First-principles data

- NdAgSb2 [P4/nmm, #129]: r2SCAN+rVV10 cell volume V 203.9 Å³, number of formula units Z 2
- Li2Tl2NpTe4 [C2/m, #12]: r2SCAN+rVV10 cell volume V (Z = 2) 553.3 Å³, volume per atom 30.74 Å³
- Bi2CrInO6 [R3, #146]: SevenNet-l3i5 (machine-learned potential) conventional cell volume (hexagonal axes) 410.3 Å³, number of atoms in the cell 30
- A15 V3Ge: LAK cell volume 114.8 Å³, number of formula units Z 2
- Ba4BiAsO [I4mm, #107]: r2SCAN+rVV10 unit cell volume (14 atoms) 491.1 Å³
- WV5N3 [P3m1]: r2SCAN+SOC volume of the conventional unit cell 96.51 Å³, number of formula units Z 1
- AlGaSbBi [I212121, #24]: r2SCAN0 unit cell volume 478.7 Å³, number of atoms in the cell 16
- BaGa2As2 [P21/c, #14]: PET-MAD-S 1.6 (machine-learned potential) unit cell volume (Z = 4) 517.7 Å³, volume per atom 25.89 Å³
- Cu2FeSnS4 [Fmm2, #42]: DFT-PBE conventional cell volume (Z = 4) 641.8 Å³
- PrP3O9 [C2221, #20]: r2SCAN0 cell volume V (Z = 4) 705.6 Å³
- Rb4Sn2Te7 [C2, #5]: r2SCAN+rVV10 volume of the unit cell (26 atoms) 1098 Å³
- ScRhZrRuTe2 [R3m, #160]: DFT-PBEsol unit cell volume (hexagonal axes, Z = 3) 363.8 Å³
- ThIrH [P-6m2, #187]: DFT-r2SCAN volume of the conventional unit cell (Z = 1) 52.20 Å³
- Ti8C2N5 [P41212, #92]: DFT-r2SCAN unit cell volume (60 atoms) 619.8 Å³
- InF3 [Im-3, #204]: DFT-r2SCAN unit cell volume 513.9 Å³, number of formula units Z 8
- Hf2Fe3Si [P63/mmc, #194]: DFT-PBEsol volume of the conventional unit cell 163.1 Å³, number of formula units Z 2, volume per atom 13.59 Å³